Simulation summary

- SrFe4Sb12 (Im-3): r2SCAN phonon contribution to the entropy (T = 50 K) 71 J/(mol K), phonon contribution to the entropy (T = 100 K) 228 J/(mol K), phonon contribution to the entropy (T = 200 K) 468 J/(mol K), phonon contribution to the entropy (T = 298 K) 626 J/(mol K), phonon contribution to the entropy (T = 600 K) 915 J/(mol K), phonon contribution to the entropy (T = 1000 K) 1129 J/(mol K)
- HfZrNi2Ge4 (P4mm): r2SCAN distance to the convex hull 69 meV atom⁻¹, cohesive energy 5.16 eV per atom, DOS(EF) 0.55 per eV per atom, unrenormalised electronic heat capacity coefficient 10.32 mJ/(mol K²), density ρ 8.81 g cm⁻³, heat of formation with spin-orbit effects included -0.552 eV per atom
- Ba2RuH6 (Fm-3m): r2SCAN isochoric molar heat capacity at 50 K 38.7 J/(mol K), isochoric molar heat capacity at 100 K 62.1 J/(mol K), isochoric molar heat capacity at 200 K 87.3 J/(mol K), isochoric molar heat capacity at 298 K 113.4 J/(mol K), isochoric molar heat capacity at 600 K 169.2 J/(mol K), isochoric molar heat capacity at 1000 K 198.9 J/(mol K)
- Rb3Cu2PdBr9 (P-3m1): r²SCAN+rVV10 distance to the convex hull 0.0 meV atom⁻¹, cohesive energy 2.98 eV per atom, DOS(EF) 0.27 per eV per atom, unrenormalised electronic heat capacity coefficient 9.6 mJ/(mol K²), density ρ 4.95 g cm⁻³
- Pt4Al3Sn5 (P-43m): r2SCAN average linear thermal expansion coefficient at room temperature 10.31 ppm/K, Grüneisen coefficient at a temperature of 300 K 1.970, CP(T = 300 K) 292.6 J/(mol K), entropy S at T = 298.15 K 440.4 J/(mol K)
- Sc3CoAg2 (P4/mmm), +2.25% biaxial strain parallel to (001): PBEsol+DMFT Sommerfeld coefficient 14.028 mJ/(mol K²)
- YPt4Ga2 (P4_2/mnm): r2SCAN distance to the convex hull 58 meV atom⁻¹, cohesive energy 5.55 eV per atom, DOS(EF) 0.32 per eV per atom, unrenormalised electronic heat capacity coefficient 5.25 mJ/(mol K²), density ρ 13.99 g cm⁻³, heat of formation with spin-orbit effects included -0.871 eV per atom
- Zr5Sn2C3 (R-3m): r2SCAN distance to the convex hull 0.0 meV atom⁻¹, cohesive energy 6.71 eV per atom, DOS(EF) 0.27 per eV per atom, unrenormalised electronic heat capacity coefficient 6.5 mJ/(mol K²), density ρ 7.09 g cm⁻³, heat of formation with spin-orbit effects included -0.925 eV per atom
- Hf4Ti2Al3C3 (C2/c): r2SCAN distance to the convex hull 31 meV atom⁻¹, cohesive energy 6.47 eV per atom, DOS(EF) 0.31 per eV per atom, unrenormalised electronic heat capacity coefficient 8.9 mJ/(mol K²), density ρ 8.22 g cm⁻³, heat of formation with spin-orbit effects included -0.769 eV per atom
- MgCo6P4 (P-6m2): PBEsol+DMFT Sommerfeld coefficient 23.32 mJ/(mol K²)
- Pu2C3-type thorium sesquicarbide (Th2C3): r2SCAN distance to the convex hull 22 meV atom⁻¹, cohesive energy 7.32 eV per atom, DOS(EF) 0.37 per eV per atom, unrenormalised electronic heat capacity coefficient 4.35 mJ/(mol K²), density ρ 10.56 g cm⁻³, heat of formation with spin-orbit effects included -0.383 eV per atom
- NbPd2Au2 (C2/m): r2SCAN distance to the convex hull 0.0 meV atom⁻¹, cohesive energy 4.62 eV per atom, DOS(EF) 0.37 per eV per atom, unrenormalised electronic heat capacity coefficient 4.35 mJ/(mol K²), density ρ 14.37 g cm⁻³, heat of formation with spin-orbit effects included -0.343 eV per atom
- Rh5Co (P-3m1), +0.5% biaxial strain parallel to (0001): PBEsol+DMFT Sommerfeld coefficient 37.092 mJ/(mol K²)
- CaNbO3 (Pnma), (100) slab, 5.6-Å-thick slab: PBEsol+DMFT Sommerfeld coefficient 8.175 mJ/(mol K²)
- Sc2PtGa3 (Fmmm): r2SCAN distance to the convex hull 61 meV atom⁻¹, cohesive energy 4.59 eV per atom, DOS(EF) 0.45 per eV per atom, unrenormalised electronic heat capacity coefficient 6.36 mJ/(mol K²), density ρ 7.84 g cm⁻³, heat of formation with spin-orbit effects included -0.873 eV per atom
- Ba7AgAu4 (Cm): r2SCAN distance to the convex hull 33 meV atom⁻¹, cohesive energy 3.13 eV per atom, DOS(EF) 0.68 per eV per atom, unrenormalised electronic heat capacity coefficient 19.2 mJ/(mol K²), density ρ 6.23 g cm⁻³, heat of formation with spin-orbit effects included -0.554 eV per atom
- Cd6Rh2Pt (P-3m1): PBEsol+DMFT Sommerfeld coefficient 8.739 mJ/(mol K²)
- Ti3CoZn2 (P4/mmm): r2SCAN distance to the convex hull 30 meV atom⁻¹, cohesive energy 3.90 eV per atom, DOS(EF) 0.50 per eV per atom, unrenormalised electronic heat capacity coefficient 7.02 mJ/(mol K²), density ρ 6.25 g cm⁻³
- Ni3FeSe4 (P-43m): r2SCAN distance to the convex hull 37 meV atom⁻¹, cohesive energy 3.92 eV per atom, DOS(EF) 0.53 per eV per atom, unrenormalised electronic heat capacity coefficient 9.92 mJ/(mol K²), density ρ 5.86 g cm⁻³
- orthorhombic cobalt diselenide (CoSe2), (010) slab, 11.4-Å-thick slab: PBEsol+DMFT Sommerfeld coefficient 4.485 mJ/(mol K²)
- HfTi2Te6 (P-31m): PBEsol+DMFT Sommerfeld coefficient 10.206 mJ/(mol K²)
- TaCrAlC (P6_3mc): PBEsol+DMFT Sommerfeld coefficient 6.696 mJ/(mol K²)
- Sm2Co3Ga9 (Cmcm): PBEsol+DMFT at 600 K with a fixed double counting (remark: 4f levels left out) spectral weight on magnetic ions normalised to the total at the poorer edge of the DMFT energy gap, assigned 0 if there is no gap or a broad band sets it 0.00 %, electronic heat capacity coefficient by DMFT 19.5 mJ/(mol K²)
- Ag3Zn2 (Immm): r2SCAN distance to the convex hull 17 meV atom⁻¹, cohesive energy 2.34 eV per atom, DOS(EF) 0.25 per eV per atom, unrenormalised electronic heat capacity coefficient 3.00 mJ/(mol K²), density ρ 9.50 g cm⁻³